Calculated properties

## InGa2As3 (P63mc)
DFT (PBEsol) results
cell volume V: 293.6 Å³
number of atoms in the cell: 12

## Mn5Si3-type Zr5Si3 (P63/mcm)
DFT (PBE) results
volume of the conventional unit cell (16 atoms): 309.3 Å³
volume per atom: 19.33 Å³

## NbRu2RhAl2 (P2/m)
DFT (PBEsol) results
unit cell volume: 84.26 Å³
number of formula units Z: 1

## Sc6Se5 (C2/m)
r2SCAN meta-GGA results
cell volume V: 467.9 Å³
number of atoms in the cell: 22
volume per atom: 21.27 Å³

## CrMoRu (Imma)
N12 results
conventional cell volume: 163.9 Å³
number of formula units Z: 4

## IrPd3 (Pm-3m)
DFT-LDA results
unit cell volume (4 atoms): 55.76 Å³
volume per atom: 13.94 Å³

## WP2 (P63/mmc)
MACE-MPA-0 (machine-learned potential) results
unit cell volume (6 atoms): 97.57 Å³

## CuPt-ordered GaAlAs2 (R3m)
r2SCAN meta-GGA results
unit cell volume (hexagonal axes): 274.0 Å³
number of formula units Z: 3

## KIF4 (I4/mcm)
PBE0 results
cell volume (Z = 4): 478.6 Å³
volume per atom: 19.94 Å³

## BaGaSnBi (I4/mmm)
r2SCAN meta-GGA results
unit cell volume (Z = 4): 513.0 Å³
volume per atom: 32.06 Å³

## Cs2GaH3P4O14 (P21/c)
r2SCAN meta-GGA results
unit cell volume: 679.7 Å³
number of atoms in the cell: 48

## YTi2Ir2 (I4/mmm)
r2SCAN meta-GGA results
cell volume: 191.9 Å³
number of atoms in the cell: 10
volume per atom: 19.19 Å³